formula & symmetry & method & result \\
\hline
Hf₂TiIr₂In₃ & #38 & r2SCAN & ε2^inter(0.5 eV) 39; ε2^inter(0.75 eV) 56; ε2^inter(1 eV) 52; ε2^inter(1.25 eV) 44; ε2^inter(1.5 eV) 37; ε2^inter(2 eV) 28 \\
Sr₂PtAu₃In₄ & #115 & r2SCAN & ε2^inter(0.5 eV) 71; ε2^inter(0.75 eV) 53; ε2^inter(1 eV) 41; ε2^inter(1.25 eV) 26; ε2^inter(1.5 eV) 24; ε2^inter(2 eV) 13 \\
YRu₂SiC & #63 & r2SCAN & ε2^inter(3 eV) 16; ε2^inter(5 eV) 8.9 \\
ErZnGa & #194 & r2SCAN & ε2^inter(0.5 eV) 134; ε2^inter(0.75 eV) 36; ε2^inter(1 eV) 17; ε2^inter(1.25 eV) 20; ε2^inter(1.5 eV) 23; ε2^inter(2 eV) 13 \\
V₂FePt₂ & #12 & r2SCAN & ε2^inter(3 eV) 20; ε2^inter(5 eV) 9.9 \\
HfPt₅Zn₄ & #123 & r2SCAN & ε2^inter(0.5 eV) 74; ε2^inter(0.75 eV) 30; ε2^inter(1 eV) 19; ε2^inter(1.25 eV) 19; ε2^inter(1.5 eV) 23; ε2^inter(2 eV) 13 \\
BaMn₃Ge₂ & #194 & r2SCAN & ε2^inter(3 eV) 9.3; ε2^inter(5 eV) 8.5 \\
Zr₃S & #82 & r2SCAN & ε2^inter(3 eV) 15; ε2^inter(5 eV) 7.7 \\
Sr₂Ni₂In & #15 & r2SCAN & ε2^inter(0.5 eV) 62; ε2^inter(0.75 eV) 44; ε2^inter(1 eV) 36; ε2^inter(1.25 eV) 31; ε2^inter(1.5 eV) 22; ε2^inter(2 eV) 15 \\
Sc4CuAgGa2 & R-3m & r2SCAN & ε2^inter(0.5 eV) 71; ε2^inter(0.75 eV) 31; ε2^inter(1 eV) 15; ε2^inter(1.25 eV) 16; ε2^inter(1.5 eV) 18; ε2^inter(2 eV) 15 \\
TaNb₂C₃ & #12 & r2SCAN & ε2^inter(3 eV) 7.8; ε2^inter(5 eV) 13 \\
CaMgPt2Ga2 & P-3m1 & r2SCAN & ε2^inter(3 eV) 7.3; ε2^inter(5 eV) 5.3 \\
MgAg₆Zn₅ & #65 & r2SCAN & ε2^inter(0.5 eV) 62; ε2^inter(0.75 eV) 14; ε2^inter(1 eV) 5.2; ε2^inter(1.25 eV) 2.6; ε2^inter(1.5 eV) 1.6; ε2^inter(2 eV) 3.3 \\
Ca2YSe3 & P-3m1 & r2SCAN+rVV10 & ε2^inter(3 eV) 0.53; ε2^inter(5 eV) 6.3 \\
La2Pd4ZnP3 & P-4m2 & r2SCAN & ε2^inter(0.5 eV) 73; ε2^inter(0.75 eV) 32; ε2^inter(1 eV) 19; ε2^inter(1.25 eV) 15; ε2^inter(1.5 eV) 15; ε2^inter(2 eV) 13 \\
MgRuZn₄ & #71 & r2SCAN & ε2^inter(3 eV) 20; ε2^inter(5 eV) 10 \\
BaSr2AsN & P4/mmm & r2SCAN+rVV10 & ε2^inter(0.5 eV) 0.31; ε2^inter(0.75 eV) 0.52; ε2^inter(1 eV) 0.60; ε2^inter(1.25 eV) 1.3; ε2^inter(1.5 eV) 2.5; ε2^inter(2 eV) 4.7 \\
SrRu₂Ge₃ & #63 & r2SCAN & ε2^inter(3 eV) 8.9; ε2^inter(5 eV) 8.9 \\
Hf₁₂Al₃Sn & #123 & r2SCAN & ε2^inter(3 eV) 15; ε2^inter(5 eV) 7.8 \\
SrCaCuGe₂Si & #69 & r2SCAN & ε2^inter(3 eV) 13; ε2^inter(5 eV) 7.0 \\
DyCuIn & #189 & r2SCAN & ε2^inter(0.5 eV) 26; ε2^inter(0.75 eV) 44; ε2^inter(1 eV) 35; ε2^inter(1.25 eV) 30; ε2^inter(1.5 eV) 29; ε2^inter(2 eV) 16 \\
Sr₂Rh₃AuSn₄ & #115 & r2SCAN & ε2^inter(3 eV) 6.1; ε2^inter(5 eV) 6.4 \\
Y₃Ga₄Si₂ & #12 & r2SCAN & ε2^inter(0.5 eV) 12; ε2^inter(0.75 eV) 7.8; ε2^inter(1 eV) 16; ε2^inter(1.25 eV) 23; ε2^inter(1.5 eV) 25; ε2^inter(2 eV) 32 \\
Zr₂CuAl₈ & #123 & r2SCAN & ε2^inter(3 eV) 21; ε2^inter(5 eV) 11 \\
HfMn2 & P63/mmc & r2SCAN & ε2^inter(3 eV) 15; ε2^inter(5 eV) 8.5 \\
Zr₇In & #225 & r2SCAN & ε2^inter(0.5 eV) 122; ε2^inter(0.75 eV) 65; ε2^inter(1 eV) 42; ε2^inter(1.25 eV) 32; ε2^inter(1.5 eV) 27; ε2^inter(2 eV) 13 \\
EuCrO4 & I41/amd & r2SCAN & ε2^inter(0.5 eV) 11; ε2^inter(0.75 eV) 7.2; ε2^inter(1 eV) 2.4; ε2^inter(1.25 eV) 0.87; ε2^inter(1.5 eV) 0.29; ε2^inter(2 eV) 0.63 \\
Sr₂MgIn₄Ga₃ & #115 & r2SCAN & ε2^inter(0.5 eV) 35; ε2^inter(0.75 eV) 26; ε2^inter(1 eV) 25; ε2^inter(1.25 eV) 25; ε2^inter(1.5 eV) 28; ε2^inter(2 eV) 30 \\
Sc2HfAlN & P4/mmm & r2SCAN & ε2^inter(3 eV) 16; ε2^inter(5 eV) 6.1 \\
Y₃Pd₂ & #148 & r2SCAN & ε2^inter(0.5 eV) 80; ε2^inter(0.75 eV) 51; ε2^inter(1 eV) 38; ε2^inter(1.25 eV) 32; ε2^inter(1.5 eV) 23; ε2^inter(2 eV) 15 \\
BaAu₂Sn₄ & #136 & r2SCAN & ε2^inter(0.5 eV) 83; ε2^inter(0.75 eV) 58; ε2^inter(1 eV) 53; ε2^inter(1.25 eV) 37; ε2^inter(1.5 eV) 38; ε2^inter(2 eV) 27 \\
BaAu₄Ge₁₂ & #204 & r2SCAN & ε2^inter(3 eV) 20; ε2^inter(5 eV) 7.3 \\